DFT results

1. cotunnite-type SnCl2 (No. 62), started as P21/c: LAK (remark: doubtful: it includes the strain energy of another functional's geometry) ΔE relative to Pnma 0.11 meV/atom